Computed values

O$_{6}$RuScY [P$\bar{3}$1c] by r²SCAN → calculated whole band gap of the insulating spin 1.44 eV
AgMnSe$_{2}$ [P3m1] by r²SCAN → calculated whole band gap of the insulating spin 1.45 eV
BiCrO4 [Fddd] by r²SCAN+U → calculated whole band gap of the insulating spin 2.99 eV
Ca$_{3}$CmTi$_{4}$O$_{12}$ [Pm] by r²SCAN+U → calculated whole band gap of the insulating spin 2.81 eV